Computed values

orthorhombic GaTiSe3 (space group Pnma, #62) by r²SCAN + spin-orbit coupling → m_orb(Ti) for M ∥ b -0.015 μB, Ti orbital moment for magnetization along the c axis -0.013 μB
ganomalite (Ca5Pb9MnSi9O33) by r²SCAN+U → convex hull distance ΔE_hull 0.0 meV per atom, theoretical density 5.66 g/cc, E_form (SOC) -2.620 eV/atom [observed: density 5.69 g/cm³ (ganomalite, calculated from unit cell, X-ray cell)]
Mn3Fe3PdNi (space group Cmme) by MACE-MPA-0 (machine-learned potential) → S-wave velocity of the polycrystalline material 2.395 km s⁻¹, Debye temperature derived from elastic moduli 343.0 K
Gd2SiAt2 (space group P-3m1) by r²SCAN+rVV10 → basal-plane hole effective mass 0.72 m₀, effective hole mass along the crystallographic c axis 6.0 m₀
CaIrFeP2 (space group I-4m2) by r2SCAN → heat of formation -0.8 eV/atom
monoclinic Ho2OsGe2 (space group C2/m, #12) by r2SCAN → perceptual lightness L* 72, a* value 1, b* 1, chroma (C*ab) 2
luzonite-type InGa3P4 (space group P-43m), holes by PBEsol on HSE06 bands + spin-orbit coupling → all-valley density-of-states mass m_DOS at room temperature 0.94 m₀, effective density of states (300 K) 2.3 ×10¹⁹ per cm³, calculated Seebeck coefficient S at room temperature and 1 × 10¹⁸ cm⁻³ 440 μV/K, modelled peak thermoelectric power factor at room temperature 23 μW/(cm K²), ε∞ 9.20, static dielectric constant 11.5
1T-titanium ditelluride, Sn replacing Te, 1 out of 18 by r2SCAN → density of states within about 0.4 eV of the Fermi energy 0.522 states/eV per atom
tetragonal NiRu4Al5 (space group P4/mmm, #123) by r2SCAN → product of resistivity and electron mean free path along the least favourable axis 15.7 ×10⁻¹⁶ Ω m²
orthorhombic C2N2S (space group Cmce, #64) by PBEsol → electron effective mass 1.49 m₀
Fe3Ge2Si (space group P6/mmm) by r2SCAN → heat of formation 0.0 eV/atom
Mg2In3Sn4 (space group C2/m) by r2SCAN → DOS at EF 0.34 per eV per atom
rhombohedral Ba2LaTaO6 (space group R-3, #148), biaxially strained by -3% in the (0001) plane by r²SCAN+D3(BJ)-ATM → static k value 52 [observed: unstrained Ba(La0.5Ta0.5)O3 (alloy): static permittivity 27.1 (ceramic, at 8.7 GHz)]
orthorhombic Na6WNiAs4 (space group I222, #23) by HSE06 → calculated band-gap energy 0.6 eV
Sr2NiRh3 (space group R-3m) by r2SCAN (remark: metallic, and in good metals electrons carry most of the heat) → ratio of bulk to shear moduli (K/G) 2.78, longitudinal speed of sound 4.37 km s⁻¹, shear wave velocity 2.16 km s⁻¹, Debye velocity 2.42 km s⁻¹, TD 273 K, minimum lattice contribution to the thermal conductivity 0.69 W/m·K
cubic NiRuAl2 (space group Fm-3m, #225) by r2SCAN → V/N 12 Å^3/atom
tetragonal CsK2TaO4 (space group I-42m, #121) by r2SCAN → electron effective mass 0.54 m₀
gamma-titanium aluminide (space group P4/mmm, #123) by r2SCAN → vibrational free energy at 50 K 46 meV per atom, vibrational free energy at 100 K 44 meV per atom, vibrational free energy at 200 K 34 meV per atom, vibrational free energy at 298 K 14 meV per atom, vibrational free energy at 600 K -87 meV per atom, vibrational free energy at 1000 K -280 meV per atom
cubic Ni3In7 (space group Im-3m, #229) by r2SCAN → V/N 19 Å^3/atom
NaPd3Si2 (space group Imma), (001) surface by r2SCAN → E_surf 1.3 J/m²
cubic YMg (100) on top of bcc W (110), lattice match 2 by r²SCAN+rVV10 → work of separation 3.14 J/m², shortest interfacial contact distance 2.88 Å, ΔΦ (YMg relative to W) -1.94 eV
triclinic PtTeBr2 (space group P-1, #2) by a photodiode's simulation (drift-diffusion, with HSE06's gap and carriers and r²SCAN+rVV10's spectrum) → efficiency-bandwidth product 0.00 GHz
Mo3SClF23 (space group I4mm) by optB86b-vdW → V/N 18 Å^3/atom
ZnSc2VO6 (space group P1) by r²SCAN+U → Curie temperature (Tc) 8.7 K, T_MFA 11 K, Curie–Weiss θ 11 K, magnon energy bandwidth 8.8 meV, magnon stiffness constant D 27 meV Å², A_exch 0.10 pJ/m
monoclinic CaMnCmTiO6 (space group Pc, #7) by r²SCAN+U → V/N 12 Å^3/atom
cubic pyrochlore silver antimonate, mobile electrons by HSE06 + spin-orbit coupling → Seebeck coefficient S at T = 900 K and doping concentration 1e+18 cm⁻³ -466 μV/K, Seebeck coefficient S at T = 900 K and doping concentration 1e+19 cm⁻³ -272 μV/K, Seebeck coefficient S at T = 900 K and doping concentration 1e+20 cm⁻³ -106 μV/K
rock-salt calcium polonide by HSE06+D3 → heat of formation -1.6 eV/atom
orthorhombic lithium thioindate (LiInS2) (space group Pna21, #33) by PBE → heat of formation -1.0 eV/atom
orthorhombic LiEu2RhN2 (space group Pmmm, #47) by r2SCAN → Rh–N nearest-neighbor distance 1.87 Å, Li–N nearest-neighbor distance 1.98 Å, Eu–N nearest-neighbor distance 2.54 Å
tetragonal CuMnFeTe4 (space group P4122, #91) by r2SCAN → per-atom electron population of the occupied Cu(3d) states 9.8, mean energy of the filled copper 3d states measured from the Fermi level -2.78 eV, per-atom electron population of the occupied Mn(3d) states 5.5, mean energy of the filled manganese 3d states measured from the Fermi level -3.48 eV, per-atom electron population of the occupied Fe(3d) states 6.6, mean energy of the filled iron 3d states measured from the Fermi level -2.95 eV
orthorhombic GdGa (space group Cmcm, #63) by r2SCAN → theoretical density 7.72 g/cc, E_compound − E_competing phases -36 meV per atom, cohesive energy (E_coh) 4.13 eV/atom, total density of states (TDOS) at EF 0.65 per eV per atom
Pd2Cu3 (space group C2/m) by r2SCAN → single-crystal elastic constant C11 237 GPa, single-crystal elastic constant C12 158 GPa, single-crystal elastic constant C13 118 GPa, single-crystal elastic constant C22 207 GPa, single-crystal elastic constant C23 149 GPa, single-crystal elastic constant C33 246 GPa